Simulation summary

[GGA-PBEsol] Al4P2AsSb (Cm): cell volume = 367.7 Å³, number of atoms in the cell = 16
[PET-OMAD-S+D3(BJ) (machine-learned potential)] AlBrI2 (Cm): cell volume (Z = 2) = 270.0 Å³